DFT results

[r²SCAN+U+rVV10] Tl2VBrCl5 [Imm2]: magnetic moment per atom = 0.00 μ_B/atom
[HSE06] o-hafnium oxide [No. 29], magnesium incorporated on the hafnium sublattice next to magnesium incorporated on the hafnium sublattice (Mg(Hf)–Mg(Hf)) (remark: Mg_Hf–Mg_Hf(-4) may not be converged; shallow levels aren't counted): lowest stable charge state = -4 e
[r²SCAN] TiAu6 [No. 176]: E_form = -0.17 eV/atom
[r²SCAN+SOC] Ca2CuZn2P3 [No. 194], holes (remark: The undoped crystal's own electrons and holes change the coefficient by 10 μV/K or more up to 10¹⁹ per cm³ at 600 K and up to 10¹⁹ at 900 K, and the second set's often at heavier doping and lower temperature too. Those values hang on the gap, and on giving electrons and holes the same relaxation time. r2SCAN usually makes a gap too narrow. HSE06 gives these bands a gap of 0.88 eV): Seebeck coefficient S at T = 300 K and doping concentration 1e+18 cm⁻³ = 449 μV K⁻¹, Seebeck coefficient S at T = 300 K and doping concentration 1e+19 cm⁻³ = 260 μV K⁻¹, Seebeck coefficient S at T = 300 K and doping concentration 1e+20 cm⁻³ = 104 μV K⁻¹
[rev-vdW-DF2] C2H6N4Se2 [P21/c]: harmonic mean of the directional hole effective masses = 1.322 m_e
[r²SCAN] SnPtS2Se2 [No. 5]: a = 8.348 Å, lattice parameter b = 8.743 Å, unit-cell edge length c = 4.997 Å
[HSE06] KNa2PO4 [No. 121]: calculated E_gap = 6.08 eV
[r²SCAN] Rh5Ir7 [No. 12]: E_form = 0.00 eV/atom
[r²SCAN] Ca2BiO2(AsO4) [No. 36]: shear elastic modulus = 32.3 GPa, E-modulus = 84.1 GPa, Poisson's ratio (μ) = 0.30, ρ = 5.20 g/cm^3, bulk modulus (K) = 66.0 GPa, universal elastic anisotropy index = 1.3
[r²SCAN+U] AgNiF6 [P21/c], at 600 K: lattice thermal conductivity κL in the a direction = 3.4 W/(m·K), κ_lat (b axis) = 3.9 W/(m·K), κL along c = 3.4 W/(m·K)
[r²SCAN] LuTaOs4Sn2 [No. 123]: ρ = 16.78 g/cm^3, energy relative to competing phases = 129 meV per atom, E_coh = 6.57 eV/atom, total density of states (TDOS) at EF = 0.01 per eV per atom
[r²SCAN] VWRu [P4/nmm]: bare intraband plasma frequency ħω_p = 4.68 eV, lowest principal unscreened plasma frequency = 4.09 eV, lowest plasmon excitation energy = 13.03 eV, −ε′/ε″ (633 nm) = 0.15, solar-weighted absorptance of an optically thick sample = 33 %, T_vis of a 10 nm film = 11 %
[rVV10] Sn2PtS2Se4 [P3m1] (remark: doubtful: differences from other cells or methods may come from unequal k-meshes, smearings or other settings; without LO-TO splitting): top zone-centre optical mode = 287 cm⁻¹
[GGA-PBEsol] Zn2Pb2AsP2Sb [No. 5]: E_form = 0.06 eV/atom
[HSE06] Li4RaSb2 [No. 166], under biaxial strain of +1% in the (0001) plane: calculated E_gap = 1.08 eV
[r²SCAN] BiRhS(210) [No. 198], Rh-terminated, with Bi2S2 beneath: tensile surface stress τ averaged over in-plane directions = 0.4 N/m
[r²SCAN] SrPdAuGa2 [I-4m2]: resistivity–mean free path product along the worst axis = 17.1 ×10⁻¹⁶ Ω m²
[PET-MAD-S 1.6 (machine-learned potential)] BaB2SiSe6 [No. 1]: lowest zone-centre optic mode frequency (negative when imaginary) = 59.44 cm⁻¹
[r²SCAN] Mg2Rh3Si(010) [No. 65]: E_vac − EF = 4.12 eV
[r²SCAN] La2ScPt3Ga4 [No. 115]: electric field gradient Vzz at La = 10.6 ×10²¹ V/m², electric field gradient asymmetry η at the lanthanum nucleus = 0.60, magnitude of the La quadrupole coupling constant = 52.7 MHz, highest NQR transition frequency for La = 10.9 MHz, electric field gradient Vzz at Sc = 0.88 ×10²¹ V/m², electric field gradient asymmetry η at the scandium nucleus = 0.00
[r²SCAN] PdCuAuGa [No. 47]: Im ε_inter at ħω = 0.5 eV = 30, Im ε_inter at ħω = 0.75 eV = 31, Im ε_inter at ħω = 1 eV = 27, Im ε_inter at ħω = 1.25 eV = 16, Im ε_inter at ħω = 1.5 eV = 12, Im ε_inter at ħω = 2 eV = 14
[r²SCAN+rVV10] K3Tm3NpS8 [No. 166]: mh (∥ ab) = 6.4 m_e
[r²SCAN+SOC] KLiBeF4 [P63]: valence-band spin splitting = 21 meV, VB spin-splitting coefficient α = 0.22 eV Å, energy separation of the spin-split conduction bands = 0.00 meV
[r²SCAN+rVV10] C26H32N10NiS2 [No. 2]: VBM offset between the two spin channels = 0.22 eV, opposite-spin CBM relative to the overall CBM = 0.32 eV
[r²SCAN+SOC] MgPt3O6 [No. 65], n-type conduction (remark: The undoped crystal's own electrons and holes change the coefficient by 10 μV/K or more up to 10²⁰ per cm³ at 600 K and up to 10²⁰ at 900 K, and the second set's often at heavier doping and lower temperature too. Those values, of which some even have their sign reversed, hang on the gap, and on giving electrons and holes the same relaxation time. r2SCAN usually makes a gap too narrow. HSE06 gives these bands a gap of 1.21 eV): maximum power factor divided by relaxation time at 300 K = 20 ×10¹⁰ W/(m K² s), maximum power factor divided by relaxation time at 600 K = 36 ×10¹⁰ W/(m K² s), maximum power factor divided by relaxation time at 900 K = 45 ×10¹⁰ W/(m K² s)
[GGA-PBEsol] WVIr2 [No. 123]: E_form = -0.39 eV/atom
[r²SCAN+rVV10] dichloroquinacridone [No. 2]: C44 = 13.0 GPa, C55 = 7.0 GPa, C66 = 18.3 GPa, C14 = 0.3 GPa, C15 = -0.6 GPa, C16 = -4.5 GPa
[r²SCAN] Na2AuSn3 [No. 194]: perceptual lightness L* = 81, CIELAB a* = -1, colour coordinate b* = -1, C* (CIELAB color) = 2
[r²SCAN+rVV10 and r²SCAN] HgCdAsBr [No. 51]: strongest IR peak position = 242 cm⁻¹, band strength A of the most intense IR absorption = 80.3 km/mol, total intensity of the IR-active modes = 358 km/mol, largest ωLO among the polar modes = 253 cm⁻¹
[r²SCAN+rVV10 with HSE06 band edges] monoclinic TaAs2(20-1) contact to triclinic HfZrO4(101) [baddeleyite (-101)] (remark: this method failed a lab check: a barrier's change between two metals on one substrate): electron Schottky barrier = 2.17 eV, hole Schottky barrier = 3.20 eV
[r²SCAN] HfRuIrZn [F-43m]: PDOS(EF) of hafnium 5d orbitals per eV per atom of Hf = 0.57, PDOS(EF) of ruthenium 4d orbitals per eV per atom of Ru = 0.96, PDOS(EF) of iridium 5d orbitals per eV per atom of Ir = 0.47, PDOS(EF) of zinc 3d orbitals per eV per atom of Zn = 0.022
[r²SCAN] Sc2Mg2AgAu2Zn [P-4m2], (001) surface, ending in half a plane of AgAu over ScMg: displacement of surface silver atoms away from the middle of the slab = 0.05 Å, displacement of surface gold atoms away from the middle of the slab = -0.18 Å